First-principles data

1. CoTi6N3 (P21/m): DFT (r2SCAN) orbital-resolved DOS at E_F for Co 3d (eV⁻¹ per Co atom) 0.54, orbital-resolved DOS at E_F for Ti 3d (eV⁻¹ per Ti atom) 0.64, orbital-resolved DOS at E_F for N 2p (eV⁻¹ per N atom) 0.052
2. LaMnNi4 (Cmmm): DFT (r2SCAN) orbital-resolved DOS at E_F for La 5d (eV⁻¹ per La atom) 0.50, orbital-resolved DOS at E_F for La 4f (eV⁻¹ per La atom) 0.053, orbital-resolved DOS at E_F for Mn 3d (eV⁻¹ per Mn atom) 0.39, orbital-resolved DOS at E_F for Ni 3d (eV⁻¹ per Ni atom) 0.49
3. Ca2MgPt2In3 (Cm): DFT (r2SCAN) orbital-resolved DOS at E_F for Ca 3d (eV⁻¹ per Ca atom) 0.33, orbital-resolved DOS at E_F for Pt 5d (eV⁻¹ per Pt atom) 0.19, orbital-resolved DOS at E_F for In 5s (eV⁻¹ per In atom) 0.057, orbital-resolved DOS at E_F for In 5p (eV⁻¹ per In atom) 0.58
4. Pt9Cu2Au (P4/mmm): DFT (r2SCAN) orbital-resolved DOS at E_F for Pt 5d (eV⁻¹ per Pt atom) 0.83, orbital-resolved DOS at E_F for Cu 3d (eV⁻¹ per Cu atom) 0.24, orbital-resolved DOS at E_F for Au 5d (eV⁻¹ per Au atom) 0.19